DFT results

hybrid DFT (HSE06) gives TlBa$_{2}$LaO$_{5}$ (space group Cmc2$_{1}$) a calculated E$_{g}$ of 2.3 eV.

DFT (r2SCAN) gives a random substitutional alloy of Te$_{x}$Se$_{1-x}$O$_{3}$ (x = 0.875) (space group R$\bar{3}$c) a volume of 11 Å3/atom.